Computed values

We ran r2SCAN meta-GGA on CrMnGaC in P63mc and found that its energy above the hull (EAH) is 14 meV per atom, its cohesive energy per atom is 4.42 eV atom⁻¹, its DOS at EF is 0.26 per eV per atom, its γ_bare is 2.44 mJ/(mol K²) and its mass per unit volume is 6.78 g/cc. When MgBi2 in C2/m is calculated with r2SCAN+rVV10, the energy above the hull (EAH) is 110 meV per atom, the cohesive energy per atom is 2.37 eV atom⁻¹, the DOS at EF is 0.39 per eV per atom, the γ_bare is 2.76 mJ/(mol K²), the mass per unit volume is 8.44 g/cc and the energy of formation including the spin-orbit interaction is -0.047 eV atom⁻¹. When W3Te4S2 in P3m1 is calculated with r2SCAN+rVV10, the energy above the hull (EAH) is 112 meV per atom, the cohesive energy per atom is 4.87 eV atom⁻¹, the DOS at EF is 0.05 per eV per atom, the γ_bare is 1.17 mJ/(mol K²), the mass per unit volume is 8.82 g/cc and the energy of formation including the spin-orbit interaction is -0.242 eV atom⁻¹. We ran r2SCAN+rVV10 on Ti2Te3 in P-1 and found that its energy above the hull (EAH) is 4 meV per atom, its cohesive energy per atom is 4.33 eV atom⁻¹, its DOS at EF is 0.35 per eV per atom, its γ_bare is 4.15 mJ/(mol K²), its mass per unit volume is 6.24 g/cc and its energy of formation including the spin-orbit interaction is -0.859 eV atom⁻¹. When ScAuZn11 in C2/m is calculated with r2SCAN meta-GGA, the energy above the hull (EAH) is 23 meV per atom, the cohesive energy per atom is 2.00 eV atom⁻¹, the DOS at EF is 0.26 per eV per atom, the γ_bare is 7.9 mJ/(mol K²), the mass per unit volume is 8.12 g/cc and the energy of formation including the spin-orbit interaction is -0.190 eV atom⁻¹. We ran r2SCAN meta-GGA on MnNbRhSe4 in Cm and found that its energy above the hull (EAH) is 84 meV per atom, its cohesive energy per atom is 4.37 eV atom⁻¹, its DOS at EF is 0.26 per eV per atom, its γ_bare is 4.34 mJ/(mol K²) and its mass per unit volume is 6.49 g/cc. When ScCoNi2Ga4 in R-3m is calculated with r2SCAN meta-GGA, the energy above the hull (EAH) is 104 meV per atom, the cohesive energy per atom is 4.07 eV atom⁻¹, the DOS at EF is 0.37 per eV per atom, the γ_bare is 7.04 mJ/(mol K²) and the mass per unit volume is 7.34 g/cc. We ran r2SCAN meta-GGA on Ta2Mn3Si in P63/mmc and found that its energy above the hull (EAH) is 0.0 meV per atom, its cohesive energy per atom is 5.39 eV atom⁻¹, its DOS at EF is 0.74 per eV per atom, its γ_bare is 10.38 mJ/(mol K²), its mass per unit volume is 11.39 g/cc and its energy of formation including the spin-orbit interaction is -0.354 eV atom⁻¹. When La2AuZn3 in Fmmm is calculated with r2SCAN meta-GGA, the energy above the hull (EAH) is 16 meV per atom, the cohesive energy per atom is 3.16 eV atom⁻¹, the DOS at EF is 0.76 per eV per atom, the γ_bare is 10.68 mJ/(mol K²), the mass per unit volume is 8.08 g/cc and the energy of formation including the spin-orbit interaction is -0.559 eV atom⁻¹. When Mg5Al2 in Ibam is calculated with r2SCAN meta-GGA, the energy above the hull (EAH) is 33 meV per atom, the cohesive energy per atom is 2.23 eV atom⁻¹, the DOS at EF is 0.37 per eV per atom, the γ_bare is 6.02 mJ/(mol K²) and the mass per unit volume is 1.96 g/cc. We ran r2SCAN meta-GGA on YCo3GeB in P6/mmm and found that its energy above the hull (EAH) is 26 meV per atom, its cohesive energy per atom is 5.15 eV atom⁻¹, its DOS at EF is 0.32 per eV per atom, its γ_bare is 4.56 mJ/(mol K²) and its mass per unit volume is 7.77 g/cc. We ran r2SCAN meta-GGA on LaY2Sn in Cmcm and found that its energy above the hull (EAH) is 49 meV per atom, its cohesive energy per atom is 4.39 eV atom⁻¹, its DOS at EF is 0.80 per eV per atom, its γ_bare is 7.52 mJ/(mol K²), its mass per unit volume is 5.52 g/cc and its energy of formation including the spin-orbit interaction is -0.532 eV atom⁻¹. When CaAg2RhF8 in P2/m is calculated with r2SCAN meta-GGA, the energy above the hull (EAH) is 42 meV per atom, the cohesive energy per atom is 3.87 eV atom⁻¹, the DOS at EF is 0.28 per eV per atom, the γ_bare is 7.9 mJ/(mol K²) and the mass per unit volume is 5.06 g/cc. When Zr2TaTe6 in C2/m is calculated with r2SCAN+rVV10, the energy above the hull (EAH) is 29 meV per atom, the cohesive energy per atom is 4.74 eV atom⁻¹, the DOS at EF is 0.40 per eV per atom, the γ_bare is 8.37 mJ/(mol K²), the mass per unit volume is 7.05 g/cc and the energy of formation including the spin-orbit interaction is -0.815 eV atom⁻¹. When BaAu2Sb2 in P21/m is calculated with r2SCAN+rVV10, the energy above the hull (EAH) is 0.0 meV per atom, the cohesive energy per atom is 3.76 eV atom⁻¹, the DOS at EF is 0.37 per eV per atom, the γ_bare is 4.30 mJ/(mol K²), the mass per unit volume is 9.80 g/cc and the energy of formation including the spin-orbit interaction is -0.672 eV atom⁻¹. We ran r2SCAN meta-GGA on ZnAlB in P-3m1 and found that its energy above the hull (EAH) is 50 meV per atom, its cohesive energy per atom is 3.73 eV atom⁻¹, its DOS at EF is 0.19 per eV per atom, its γ_bare is 1.38 mJ/(mol K²) and its mass per unit volume is 4.75 g/cc.